Within r²SCAN, hexagonal CaCuIn (#189) is found to have an energy above hull of 69 meV/atom, a cohesive energy of 3.12 eV/atom, a states at Fermi level of 0.53 per eV per atom, an unenhanced Sommerfeld coefficient of 3.75 mJ/(mol K²) and a density of 5.50 g/cm³.

Within r²SCAN, tetragonal CaPd2Al9 (#141) is found to have an energy above hull of 50 meV/atom, a cohesive energy of 3.97 eV/atom, a states at Fermi level of 0.34 per eV per atom, an unenhanced Sommerfeld coefficient of 9.7 mJ/(mol K²) and a density of 4.02 g/cm³.

orthorhombic LiCa2Si3 (#58) was studied in r²SCAN, where its energy above hull equals 0.0 meV/atom, its cohesive energy equals 3.81 eV/atom, its states at Fermi level equals 0.17 per eV per atom, its unenhanced Sommerfeld coefficient equals 2.46 mJ/(mol K²) and its density equals 2.21 g/cm³.

orthorhombic LaPdSi2 (#63) was studied in r²SCAN, where its energy above hull equals 17 meV/atom, its cohesive energy equals 5.24 eV/atom, its states at Fermi level equals 0.37 per eV per atom, its unenhanced Sommerfeld coefficient equals 3.52 mJ/(mol K²) and its density equals 6.35 g/cm³.

Within r²SCAN, tetragonal Sr2RhCu3Ga4 (#115) is found to have an energy above hull of 57 meV/atom, a cohesive energy of 3.61 eV/atom, a states at Fermi level of 0.47 per eV per atom, an unenhanced Sommerfeld coefficient of 11.1 mJ/(mol K²) and a density of 6.62 g/cm³.

Within r2SCAN+rVV10, monoclinic La6P2Te3Se (#12) is found to have an energy above hull of 0.0 meV/atom, a cohesive energy of 5.53 eV/atom, a states at Fermi level of 0.39 per eV per atom, an unenhanced Sommerfeld coefficient of 11.2 mJ/(mol K²), a density of 6.13 g/cm³ and a formation energy with spin-orbit coupling of -1.969 eV/atom.

tetragonal Sc2TiNbGe2 (#115) was studied in r²SCAN, where its energy above hull equals 0.0 meV/atom, its cohesive energy equals 5.26 eV/atom, its states at Fermi level equals 0.58 per eV per atom, its unenhanced Sommerfeld coefficient equals 8.22 mJ/(mol K²) and its density equals 5.56 g/cm³.

tetragonal La5Co2Cu (#140) was studied in r²SCAN, where its energy above hull equals 99 meV/atom, its cohesive energy equals 4.11 eV/atom, its states at Fermi level equals 0.95 per eV per atom, its unenhanced Sommerfeld coefficient equals 18.00 mJ/(mol K²) and its density equals 6.96 g/cm³.

AgCuRhO4 (Imma) was studied in r2SCAN+U, where its energy above hull equals 68 meV/atom, its states at Fermi level equals 0.45 per eV per atom, its unenhanced Sommerfeld coefficient equals 7.35 mJ/(mol K²) and its density equals 6.70 g/cm³.

tetragonal Ti2MoSi2 (#127) was studied in r²SCAN, where its energy above hull equals 0.0 meV/atom, its cohesive energy equals 5.62 eV/atom, its states at Fermi level equals 0.33 per eV per atom, its unenhanced Sommerfeld coefficient equals 3.85 mJ/(mol K²) and its density equals 5.58 g/cm³.

Within r²SCAN, LaMn10Si2 (C2) is found to have an energy above hull of 89 meV/atom, a cohesive energy of 3.66 eV/atom, a states at Fermi level of 0.75 per eV per atom, an unenhanced Sommerfeld coefficient of 23.0 mJ/(mol K²) and a density of 6.28 g/cm³.

orthorhombic Ho2PdGe6 (#38) was studied in r²SCAN, where its energy above hull equals 84 meV/atom, its states at Fermi level equals 0.22 per eV per atom, its unenhanced Sommerfeld coefficient equals 4.77 mJ/(mol K²) and its density equals 8.17 g/cm³.

Within r2SCAN+rVV10, SrRhBi3 (Pmn21) is found to have an energy above hull of 85 meV/atom, a cohesive energy of 3.54 eV/atom, a states at Fermi level of 0.54 per eV per atom, an unenhanced Sommerfeld coefficient of 6.35 mJ/(mol K²), a density of 9.48 g/cm³ and a formation energy with spin-orbit coupling of -0.434 eV/atom.

monoclinic La2Co2Al2C (#12) was studied in r²SCAN, where its energy above hull equals 55 meV/atom, its cohesive energy equals 4.94 eV/atom, its states at Fermi level equals 0.44 per eV per atom, its unenhanced Sommerfeld coefficient equals 7.21 mJ/(mol K²) and its density equals 5.75 g/cm³.

AgInGaBi (F-43m) was studied in r²SCAN, where its energy above hull equals 209 meV/atom, its cohesive energy equals 2.44 eV/atom, its states at Fermi level equals 0.18 per eV per atom, its unenhanced Sommerfeld coefficient equals 1.72 mJ/(mol K²), its density equals 8.71 g/cm³ and its formation energy with spin-orbit coupling equals 0.170 eV/atom.

Within r²SCAN, tetragonal SrPtAl (#129) is found to have an energy above hull of 0.0 meV/atom, a cohesive energy of 4.64 eV/atom, a states at Fermi level of 0.60 per eV per atom, an unenhanced Sommerfeld coefficient of 4.20 mJ/(mol K²), a density of 7.30 g/cm³ and a formation energy with spin-orbit coupling of -0.931 eV/atom.

Within r²SCAN, Ca8IrSn2 (C2/m) is found to have an energy above hull of 53 meV/atom, a cohesive energy of 3.25 eV/atom, a states at Fermi level of 0.47 per eV per atom, an unenhanced Sommerfeld coefficient of 12.3 mJ/(mol K²), a density of 3.71 g/cm³ and a formation energy with spin-orbit coupling of -0.486 eV/atom.

orthorhombic La3ZnSi2 (#62) was studied in r²SCAN, where its energy above hull equals 22 meV/atom, its cohesive energy equals 4.43 eV/atom, its states at Fermi level equals 0.47 per eV per atom, its unenhanced Sommerfeld coefficient equals 6.66 mJ/(mol K²) and its density equals 5.59 g/cm³.

tetragonal MgPdPt2 (#123) was studied in r²SCAN, where its energy above hull equals 3 meV/atom, its cohesive energy equals 4.86 eV/atom, its states at Fermi level equals 1.01 per eV per atom, its unenhanced Sommerfeld coefficient equals 9.52 mJ/(mol K²), its density equals 14.25 g/cm³ and its formation energy with spin-orbit coupling equals -0.552 eV/atom.

Within r²SCAN, monoclinic Sc5S2 (#15) is found to have an energy above hull of 95 meV/atom, a cohesive energy of 4.84 eV/atom, a states at Fermi level of 0.83 per eV per atom, an unenhanced Sommerfeld coefficient of 13.72 mJ/(mol K²) and a density of 3.38 g/cm³.

tetragonal Mn7GaN2 (#123) was studied in r²SCAN, where its energy above hull equals 3 meV/atom, its cohesive energy equals 3.86 eV/atom, its states at Fermi level equals 0.45 per eV per atom, its unenhanced Sommerfeld coefficient equals 10.6 mJ/(mol K²) and its density equals 6.43 g/cm³.

Within r²SCAN, tetragonal ordered SrMg0.5Zn3.5 (#115) is found to have an energy above hull of 21 meV/atom, a cohesive energy of 1.78 eV/atom, a states at Fermi level of 0.51 per eV per atom, an unenhanced Sommerfeld coefficient of 6.00 mJ/(mol K²) and a density of 5.22 g/cm³.

Within r²SCAN, tetragonal Sr2Pd4In3Ge (#115) is found to have an energy above hull of 67 meV/atom, a cohesive energy of 3.76 eV/atom, a states at Fermi level of 0.47 per eV per atom, an unenhanced Sommerfeld coefficient of 11.1 mJ/(mol K²) and a density of 7.46 g/cm³.

Mg6In5Bi (Immm) was studied in r²SCAN, where its energy above hull equals 52 meV/atom, its cohesive energy equals 2.16 eV/atom, its states at Fermi level equals 0.36 per eV per atom, its unenhanced Sommerfeld coefficient equals 10.2 mJ/(mol K²), its density equals 5.48 g/cm³ and its formation energy with spin-orbit coupling equals -0.115 eV/atom.

monoclinic La6ON5 (#12) was studied in r²SCAN, where its energy above hull equals 0.0 meV/atom, its cohesive energy equals 6.03 eV/atom, its states at Fermi level equals 0.17 per eV per atom, its unenhanced Sommerfeld coefficient equals 4.8 mJ/(mol K²) and its density equals 6.93 g/cm³.

trigonal Sr3InTi2O9 (#164) was studied in r²SCAN, where its energy above hull equals 78 meV/atom, its cohesive energy equals 5.80 eV/atom, its states at Fermi level equals 0.31 per eV per atom, its unenhanced Sommerfeld coefficient equals 10.9 mJ/(mol K²) and its density equals 5.33 g/cm³.

rhombohedral Ti2C (#166) was studied in r²SCAN, where its energy above hull equals 20 meV/atom, its cohesive energy equals 6.39 eV/atom, its states at Fermi level equals 0.67 per eV per atom, its unenhanced Sommerfeld coefficient equals 4.74 mJ/(mol K²) and its density equals 4.52 g/cm³.

tetragonal SrYS2 (#123) was studied in r²SCAN, where its energy above hull equals 92 meV/atom, its cohesive energy equals 5.23 eV/atom, its states at Fermi level equals 0.29 per eV per atom, its unenhanced Sommerfeld coefficient equals 2.76 mJ/(mol K²) and its density equals 4.20 g/cm³.

tetragonal SrAl8 (#139) was studied in r²SCAN, where its energy above hull equals 202 meV/atom, its cohesive energy equals 3.34 eV/atom, its states at Fermi level equals 0.37 per eV per atom, its unenhanced Sommerfeld coefficient equals 7.92 mJ/(mol K²) and its density equals 2.92 g/cm³.

orthorhombic Pt3AgZn4 (#47) was studied in r²SCAN, where its energy above hull equals 47 meV/atom, its cohesive energy equals 3.69 eV/atom, its states at Fermi level equals 0.25 per eV per atom, its unenhanced Sommerfeld coefficient equals 4.80 mJ/(mol K²), its density equals 13.68 g/cm³ and its formation energy with spin-orbit coupling equals -0.436 eV/atom.

Within r²SCAN, LaSc2Ni9 (R-3m) is found to have an energy above hull of 0.0 meV/atom, a cohesive energy of 4.86 eV/atom, a states at Fermi level of 0.83 per eV per atom, an unenhanced Sommerfeld coefficient of 23.5 mJ/(mol K²) and a density of 7.70 g/cm³.

Within r²SCAN, tetragonal YPd7Si2 (#139) is found to have an energy above hull of 44 meV/atom, a cohesive energy of 4.98 eV/atom, a states at Fermi level of 0.26 per eV per atom, an unenhanced Sommerfeld coefficient of 6.1 mJ/(mol K²) and a density of 9.21 g/cm³.